DFT results

[r2SCAN+U] LuPu2O6 in #71: formation energy from the elements = -3.51 eV atom⁻¹
[r2SCAN with HSE06 band edges] MgB2C2 in #64, boron antisite on the carbon site, 8f site at (0, 0.08, 0.77), most favorable growth conditions for the defect (remark: further charges may be stable): midgap formation energy = 1.78 eV